Calculated properties

Formula; Symmetry; Method; Result
MgRu3Sc4; #229; DFT-r2SCAN; unit cell volume (Z = 2) 277.0 Å³
CsFe2NaO8Si2; #4; r2SCAN+U+rVV10; "unit cell volume 406.6 Å³; number of formula units Z 2; volume per atom 14.52 Å³"
Sb; #221; DFT-PBEsol; "unit cell volume (1 atom) 28.87 Å³; volume per atom 28.87 Å³"
CrB-type GeY; -; DFT-PBE; "unit cell volume 182.9 Å³; number of atoms in the cell 8; volume per atom 22.86 Å³"
Ge3NbTa2; #164; DFT-r2SCAN; "unit cell volume 107.5 Å³; number of formula units Z 1; volume per atom 17.92 Å³"
LaYMgO4; Pnma; DFT-r2SCAN; "unit cell volume 434.0 Å³; number of atoms in the cell 28"
HfInTi6; #38; PET-OMat-S (machine-learned potential); unit cell volume (Z = 2) 296.5 Å³
GeP2Zn; #115; DFT-r2SCAN; unit cell volume (4 atoms) 79.56 Å³